Computed values

Calculations on AgCr4SnSe8 in F-43m (absolute temperature 300 K) with r2SCAN yield a third-order force as a percentage of the second-order force for classical thermal displacements of 19, a 100 × τ_4ph⁻¹/τ_total⁻¹ for heat-carrying modes of 7 and a 100 × κC/(κP + κC) of 5.